Calculated properties

[Boltzmann equation in r2SCAN, with Os's mass set to 101.1] FeSi-type OsSi (P213), temperature: 300, grain: 20, mass of: Os, mass: 101.1: relative coherence contribution to the lattice thermal conductivity at 300 K (BTE, r2SCAN, one element's mass changed) = 0.61 %, four-phonon contribution to the total scattering rate of heat-carrying phonons at 300 K with one element's mass modified (BTE, r2SCAN) = 4.6 %, phonon mean free path at 50% cumulative lattice thermal conductivity at 300 K (BTE, r2SCAN, one element's mass changed) = 50.3 nm, κL along a at 300 K (BTE, r2SCAN, one element's mass modified) = 18.87 W/m-K, κL along b at 300 K (r2SCAN, phonon BTE, modified mass for one element) = 18.87 W/m-K, c-axis lattice thermal conductivity at 300 K from the Boltzmann transport equation in r2SCAN with the atomic mass of one element altered = 18.87 W/m-K
[Boltzmann equation in r2SCAN, with Zr's mass set to 178.5] Hf2 N4 Zr1 (C2/m), temperature: 300, mass of: Zr, mass: 178.5: relative coherence contribution to the lattice thermal conductivity at 300 K (BTE, r2SCAN, one element's mass changed) = 2.34 %, four-phonon contribution to the total scattering rate of heat-carrying phonons at 300 K with one element's mass modified (BTE, r2SCAN) = 6.0 %, phonon mean free path at 50% cumulative lattice thermal conductivity at 300 K (BTE, r2SCAN, one element's mass changed) = 31.2 nm, κL along a at 300 K (BTE, r2SCAN, one element's mass modified) = 8.60 W/m-K, κL along b at 300 K (r2SCAN, phonon BTE, modified mass for one element) = 16.05 W/m-K, c-axis lattice thermal conductivity at 300 K from the Boltzmann transport equation in r2SCAN with the atomic mass of one element altered = 9.68 W/m-K
[Boltzmann equation in r2SCAN, with Te's mass set to 72.6] β-TeO3, temperature: 300, grain: 20, mass of: Te, mass: 72.6: relative coherence contribution to the lattice thermal conductivity at 300 K (BTE, r2SCAN, one element's mass changed) = 0.75 %, four-phonon contribution to the total scattering rate of heat-carrying phonons at 300 K with one element's mass modified (BTE, r2SCAN) = 2.4 %, phonon mean free path at 50% cumulative lattice thermal conductivity at 300 K (BTE, r2SCAN, one element's mass changed) = 95.6 nm, κL along a at 300 K (BTE, r2SCAN, one element's mass modified) = 49.17 W/m-K, κL along b at 300 K (r2SCAN, phonon BTE, modified mass for one element) = 49.17 W/m-K, c-axis lattice thermal conductivity at 300 K from the Boltzmann transport equation in r2SCAN with the atomic mass of one element altered = 76.83 W/m-K
[Boltzmann equation in r2SCAN, with Se's mass set to 32.1] Mg2 S2 Se1 Zn1 (Cmc21), temperature: 300, mass of: Se, mass: 32.1: relative coherence contribution to the lattice thermal conductivity at 300 K (BTE, r2SCAN, one element's mass changed) = 1.30 %, four-phonon contribution to the total scattering rate of heat-carrying phonons at 300 K with one element's mass modified (BTE, r2SCAN) = 9.5 %, phonon mean free path at 50% cumulative lattice thermal conductivity at 300 K (BTE, r2SCAN, one element's mass changed) = 103.7 nm, κL along a at 300 K (BTE, r2SCAN, one element's mass modified) = 11.44 W/m-K, κL along b at 300 K (r2SCAN, phonon BTE, modified mass for one element) = 12.13 W/m-K, c-axis lattice thermal conductivity at 300 K from the Boltzmann transport equation in r2SCAN with the atomic mass of one element altered = 13.93 W/m-K